We ran r²SCAN on tetragonal Cd4BeS5 (I-4) and found that its unit cell volume (20 atoms) is 453.0 Å³.
We ran r2SCAN+D3(BJ) on rhombohedral Sr2N (R-3m) and found that its cell volume (hexagonal axes, 9 atoms) is 263.1 Å³.
When triclinic Hf2SnO5 (P-1) is calculated with r2SCAN+rVV10, the unit-cell volume (32 atoms) is 460.5 Å³.
When Y5Ir4Ge10 (P4/mbm) is calculated with r²SCAN, the unit cell volume (Z = 2) is 727.3 Å³.
When monoclinic AgAuF8 (C2) is calculated with GGA-PBE, the unit cell volume (20 atoms) is 327.4 Å³.
When TiAgAl (P63/mmc) is calculated with EAM (force field), the conventional cell volume (Z = 2) is 108.0 Å³.
When 4H-Ge (P6_3/mmc) is calculated with GGA-PBEsol, the volume of the conventional unit cell (8 atoms) is 182.3 Å³.
We ran r2SCAN+rVV10 on Cs2RbNa2H5 (I4/mmm) and found that its conventional cell volume is 459.6 Å³, its number of atoms in the cell is 20 and its volume per atom is 22.98 Å³.